Sc4TiAsTe2 in P2/m
functional: r2SCAN+rVV10
remark: not the ground state
magnetic moment: 3.13 μB per formula unit

NiTeO3 in Pnma
functional: r2SCAN+U+rVV10
magnetic moment: 0.00 μB per formula unit

L12 PtFe3 in Pm-3m
functional: mBEEF
magnetic moment: 9.32 μB per formula unit

GdNpCl6 in C2
functional: r2SCAN+rVV10
magnetic moment: 0.00 μB per formula unit

Ti2NbMo in F-43m
functional: DFT-PBE
magnetic moment: 0.98 μB per formula unit

RhPb in Pm-3m
functional: DFT-r2SCAN
magnetic moment: 0.00 μB per formula unit

ICl in P21/c
functional: r2SCAN+rVV10
magnetic moment: 0.00 μB per formula unit

La2GaGe2 in Immm
functional: DFT-r2SCAN
magnetic moment: 0.35 μB per formula unit